| Formula | Symmetry | Method | Remark | Result |
|---|---|---|---|---|
| Nb$_{3}$CN$_{2}$ | I4/mmm, No. 139 | PET-OMAD-S (machine-learned potential) | - | cell volume V (12 atoms) 129.0 Å³; volume per atom 10.75 Å³ |
| VMgO$_{3}$ | Cmcm, No. 63 | PET-OMat-S (machine-learned potential) | - | unit cell volume (20 atoms) 290.2 Å³ |
| NaLi3AgCl3Br2 | Imm2 | DFT (PBEsol) | - | volume of the unit cell 399.3 Å³; number of atoms in the cell 20 |
| BaSrZn$_{2}$SiSn | P3m1, No. 156 | r2SCAN+SOC | - | volume of the conventional unit cell 166.2 Å³; number of formula units Z 1; volume per atom 27.70 Å³ |
| Nb6Si2BC | C2/m | PET-OMat-S (machine-learned potential) | - | cell volume (Z = 2) 297.3 Å³ |
| SnAuLi$_{2}$ | F$\bar{4}$3m, No. 216 | DFT-LDA | - | cell volume V 258.4 Å³; number of atoms in the cell 16 |
| InAl$_{5}$N$_{2}$P$_{4}$ | Pm, No. 6 | r2SCAN meta-GGA | - | cell volume 210.2 Å³; number of formula units Z 1 |
| C$_{3}$IN | P2$_{1}$/m, No. 11 | BEEF-vdW | - | volume of the unit cell (10 atoms) 251.8 Å³ |
| HfPtSe4 | C2/m | PBE+D3(BJ) | - | unit-cell volume 272.7 Å³; number of atoms in the cell 12 |
| NaTmF4 | P21/m | r2SCAN meta-GGA | - | unit cell volume (Z = 2) 141.2 Å³ |
| vacancy-ordered double perovskite PdCs$_{2}$Br$_{6}$ | Fm$\bar{3}$m, No. 225 | DFT-LDA | - | volume of the unit cell (Z = 4) 1081 Å³ |
| BaNi2P4 | I4/mmm | DFT (PBEsol) | - | unit cell volume 240.3 Å³; number of formula units Z 2 |
| Al$_{3}$Pt$_{4}$W | P4/mmm, No. 123 | EAM (force field) | doubtful: it relaxed to a cell whose proportions differ from the given one's by over 8% | unit cell volume 123.4 Å³; number of formula units Z 1 |
| Al$_{3}$U | Pm$\bar{3}$m, No. 221 | DFT-LDA | not the ground state | unit cell volume (Z = 1) 73.44 Å³ |
| Am$_{4}$Ce$_{6}$O$_{19}$ | Cm, No. 8 | r2SCAN meta-GGA | - | volume of the conventional unit cell (58 atoms) 808.5 Å³ |
| ZnCdS$_{2}$ | R3m, No. 160 | WC | - | conventional cell volume (hexagonal axes) 266.3 Å³; number of formula units Z 3 |
| δ-AlLiO$_{2}$ | - | r2SCAN meta-GGA | - | conventional cell volume 124.0 Å³; number of atoms in the cell 16 |
| wurtzite MgSe | P63mc | SCAN | - | cell volume 104.2 Å³; number of atoms in the cell 4 |
| Ti3V2O11 | C2/c | r2SCAN+U | - | unit-cell volume 661.8 Å³; number of formula units Z 4; volume per atom 10.34 Å³ |
| ZnMgTe$_{2}$ | R3m, No. 160 | DFT (PBEsol) | - | unit cell volume (hexagonal axes) 366.4 Å³; number of formula units Z 3; volume per atom 30.54 Å³ |
| LiBS$_{2}$ | I$\bar{4}$2d, No. 122 | DFT (PBE) | - | unit cell volume 238.0 Å³; number of atoms in the cell 16 |
| Ga2AlSb3 | Imm2 | PET-MAD-S 1.6+D3(BJ) (machine-learned potential) | - | unit cell volume (12 atoms) 343.7 Å³; volume per atom 28.64 Å³ |
| Cd$_{2}$SiGeP$_{2}$As$_{2}$ | P1, No. 1 | r2SCAN meta-GGA | - | unit cell volume 185.5 Å³; number of atoms in the cell 8 |
| RhSrGe | Pnma, No. 62 | r2SCAN meta-GGA | - | unit cell volume (Z = 4) 249.0 Å³ |
| Hf3Ta2S2Se8 | Cm | r2SCAN+D3(BJ) | - | volume of the conventional unit cell 700.3 Å³; number of formula units Z 2 |
| Sc$_{2}$LuLaO$_{6}$ | I$\bar{4}$2m, No. 121 | DFT (PBEsol) | - | unit-cell volume (20 atoms) 247.9 Å³ |
| HgZn4Te5 | R3m | PET-MAD-S 1.6 (machine-learned potential) | - | unit cell volume (hexagonal axes, 30 atoms) 895.0 Å³ |
| As$_{2}$Sb$_{2}$S$_{3}$Te$_{3}$ | P2/m, No. 10 | rev-vdW-DF2 | - | unit cell volume 260.9 Å³; number of atoms in the cell 10 |
| Ta5Ge3 | P63/mcm | DFT (PBE) | - | volume of the unit cell 270.4 Å³; number of formula units Z 2; volume per atom 16.90 Å³ |
| Fe6GaAl | Cmmm | r2SCAN meta-GGA | - | cell volume V (64 atoms) 772.5 Å³ |
| PdSiSe | Pca2$_{1}$, No. 29 | DFT (PBEsol) | - | unit cell volume 208.6 Å³; number of formula units Z 4 |
| rock-salt CsCl | - | vdW-DF-C09 | - | unit cell volume 319.7 Å³; number of formula units Z 4 |